Computed values

| Crystal | Symmetry | Functional | Formation energy [eV/atom] |
|---|---|---|---|
| RaCoO₂ | Cmcm | DFT (r2SCAN) | -1.96 |
| RbPbMn2Cl8 | P-3 | r²SCAN+U+rVV10 | -1.47 |
| BaLaSbO₅ | P2₁ | DFT (r2SCAN) | -2.75 |
| Ag3SeO3F3 | R3 | AM05 | -0.77 |
| Sr2Ir4InGa3 | P-4m2 | DFT (r2SCAN) | -0.56 |
| CsScBiH | P3m1 | r²SCAN+D3(BJ)-ATM | -0.53 |
| BaMg2ZnSe4 | Cmcm | r²SCAN+rVV10 | -1.47 |
| ZrSnPtS₆ | P-31c | r²SCAN+rVV10 | -0.91 |
| YVO₂(SeO₃)₂ | Aem2 | DFT (r2SCAN) | -1.99 |
| HfTiSi | P4/nmm | DFT (r2SCAN) | -0.78 |
| ScZr₃O | Pm-3m | DFT (r2SCAN) | -1.15 |
| KBNH5 | P21/c | HSE06+D3 | -0.45 |